DFT-r2SCAN gives NiPt2Au (P4mm) a site moments (Ni) of 0.98 μB.
r2SCAN+U gives BaFe2(SeO3)4(001) surface (P2/c) (terminated by O (out of SeO), with a half-occupied layer of Ba, Se (out of SeO) and O beneath) a filled surface states above valence top of 0.59 eV, an empty surface states below conduction bottom of 0.12 eV and a tensile surface stress averaged over directions of 0.5 N/m.
DFT-HSE06 gives Sc11Nb3O24 (P1) an electronic permittivity of 4.45, a refractive index of 2.11, a birefringence of 0.055, a reflectance below the gap of 0.127 and an electronic polarisability of 55.1 Å³ per formula unit.
DFT-PBEsol gives Mn2Ge (P63/mmc) ([0001], [11-20] shear strain component = +4.5%) (remark: without LO-TO splitting) a highest zone-center phonon of 307 cm⁻¹.
SOGGA11 gives Cd substituting for V in zircon-type LuVO4 (I41/amd) (1 in 6) (remark: doubtful: the moment doesn't fit the electron count, so bands are partly filled on this k-mesh) a net spin moment of the cell of 1.666 μB and a largest spin moment on one atom of 0.252 μB.
r2SCAN with HSE06 band edges predicts that the Zr5Si3–GaSb (110) interface (remark: this method failed a lab check: a barrier's change between two contacts on one III–V crystal; this method failed a lab check: a barrier's change between two nitrides or other such compounds on Si or Ge) has an electron barrier of 0.22 eV and a hole barrier of 0.32 eV.
SG4 predicts that B5N3PAs (Imm2) ([001], [100] shear strain component = +2.25%) has an energy relative to the unstrained cell of 3.186 meV/atom and a shear stress of 5.536 GPa.
r2SCAN+rVV10 predicts that Ag2GaAlTe4 (I-4) has an energy above hull of 1 meV/atom, a cohesive energy of 3.24 eV/atom, a density of 5.66 g/cm³ and a formation energy with spin-orbit coupling of -0.340 eV/atom.